Calculations on Zr3Rh4Sn (space group #6) with DFT (r2SCAN) yield a Vzz(Sn) of -2.37 ×10²¹ V/m² and an EFG asymmetry (Sn) of 0.44.

With DFT (r2SCAN), we obtain for Zr2SiO6 (space group #136) a ρ_calc of 5.14 g/cc, an E_compound − E_competing phases of 223 meV atom⁻¹ and a crystal binding energy relative to isolated atoms of 6.98 eV/atom.

With r2SCAN with HSE06 band edges, we obtain for the Zr_La defect in SrLa2S2F4 (space group #139) (remark: further charges may be stable) an unpaired-electron count n_unp at a net charge of +1 of 0.00 and an unpaired-electron count n_unp at a net charge of 0 of 1.

Calculations on Sr2CaZn9 (space group R-3m) with DFT (r2SCAN) yield an abs. cross section per particle volume (small sphere in water, 400–700 nm) of 22 μm²/μm³ and an abs. cross section per particle volume (small sphere in water, 700–1350 nm) of 2.7 μm²/μm³.

Calculations on Sc4NiIrCu2 (space group #166) with DFT (r2SCAN) yield a per-atom electron population of the occupied Sc(3d) states of 1.9, a scandium 3d band centre (filled states only, Fermi level at zero) of -2.24 eV, a per-atom electron population of the occupied Ni(3d) states of 8.9, a nickel 3d band centre (filled states only, Fermi level at zero) of -1.97 eV, a per-atom electron population of the occupied Ir(5d) states of 8.1 and an iridium 5d band centre (filled states only, Fermi level at zero) of -2.97 eV.

Calculations on electrons in Hg4Te2SeS (space group I-42m) with r2SCAN+SOC (remark: The undoped crystal's own electrons and holes change the coefficient by 10 μV/K or more up to 10¹⁸ per cm³ at 300 K, up to 10¹⁹ at 600 K and up to 10¹⁹ at 900 K, and the second set's often at heavier doping and lower temperature too. Those values hang on the gap, and on giving electrons and holes the same relaxation time. r2SCAN usually makes a gap too narrow. HSE06 gives these bands no gap) yield a largest ratio of power factor to scattering time at 300 K with a thermopower of at least 100 μV/K in magnitude of 1.4 ×10¹⁰ W/(m K² s).

With r2SCAN+SOC, we obtain for Ni8Zn (space group #139) a spin magnetisation of 0.53 T.

With DFT (r2SCAN), we obtain for ordered Y2PTe0.25Se0.75 (space group #44) (2 GPa) a longest P bond length in the first coordination shell of 2.780 Å and a (V − V0)/V0 of -2.270 %.